Experimental results

By experiment, one obtains for Pd74.5Cu9Si16.5 (amorphous, metallic glass) a Sommerfeld coefficient of 1.4 ×10⁻⁴ k_B/K per atom. Measurements on Co90Zr10 (amorphous) yield a Sommerfeld coefficient of 7.3 ×10⁻⁴ k_B/K per atom.